First-principles data

With r2SCAN, we obtain for UGeTe (space group I4/mmm) an EFG V_zz (Ge) of -23.9 ×10²¹ V/m², an electric field gradient asymmetry η at the germanium nucleus of 0.69, a magnitude of e²qQ/h at the Ge site of 113 MHz, a max. NQR freq. (Ge) of 18.2 MHz, an EFG V_zz (Te) of 0.77 ×10²¹ V/m² and an electric field gradient asymmetry η at the tellurium nucleus of 0.00. With r²SCAN+rVV10, we obtain for GaHgTlCl4 (space group C2/m) an EFG V_zz (Tl) of -6.37 ×10²¹ V/m², an electric field gradient asymmetry η at the thallium nucleus of 0.57, an EFG V_zz (Ga) of 1.25 ×10²¹ V/m², an electric field gradient asymmetry η at the gallium nucleus of 0.89, a magnitude of e²qQ/h at the Ga site of 5.15 MHz and a max. NQR freq. (Ga) of 2.90 MHz. Calculations on CoFr2F6 (space group Fm-3m) with r²SCAN+U yield an EFG V_zz (Fr) of 1.48 ×10²¹ V/m², an electric field gradient asymmetry η at the francium nucleus of 0.00, an EFG V_zz (Co) of 14.4 ×10²¹ V/m², an electric field gradient asymmetry η at the cobalt nucleus of 0.00, a magnitude of e²qQ/h at the Co site of 147 MHz and a max. NQR freq. (Co) of 31.4 MHz. Calculations on Cr5Al (space group Cmmm) with r2SCAN yield an EFG V_zz (Al) of -0.47 ×10²¹ V/m², an electric field gradient asymmetry η at the aluminum nucleus of 0.86, a magnitude of e²qQ/h at the Al site of 1.68 MHz and a max. NQR freq. (Al) of 0.454 MHz. With r²SCAN+rVV10, we obtain for La2SiTe (space group R-3m) an EFG V_zz (Te) of -1.11 ×10²¹ V/m² and an electric field gradient asymmetry η at the tellurium nucleus of 0.00. Calculations on C6H7BrClN (space group Pca21) with r²SCAN+rVV10 yield an EFG V_zz (N) of 2.35 ×10²¹ V/m², an electric field gradient asymmetry η at the nitrogen nucleus of 0.14, a magnitude of e²qQ/h at the N site of 1.16 MHz, a max. NQR freq. (N) of 0.913 MHz, an EFG V_zz (Br) of -8.99 ×10²¹ V/m² and an electric field gradient asymmetry η at the bromine nucleus of 0.76. Calculations on LuSeO3F (space group P21/c) with r2SCAN yield an EFG V_zz (Lu) of 9.38 ×10²¹ V/m², an electric field gradient asymmetry η at the lutetium nucleus of 0.85, a magnitude of e²qQ/h at the Lu site of 791 MHz, a max. NQR freq. (Lu) of 156 MHz, an EFG V_zz (Se) of -36.3 ×10²¹ V/m² and an electric field gradient asymmetry η at the selenium nucleus of 0.19. With r2SCAN, we obtain for CoFe3Y2Si4 (space group P-4m2) an EFG V_zz (Y) of -2.87 ×10²¹ V/m², an electric field gradient asymmetry η at the yttrium nucleus of 0.21, an EFG V_zz (Co) of -1.22 ×10²¹ V/m², an electric field gradient asymmetry η at the cobalt nucleus of 0.00, a magnitude of e²qQ/h at the Co site of 12.4 MHz and a max. NQR freq. (Co) of 2.67 MHz.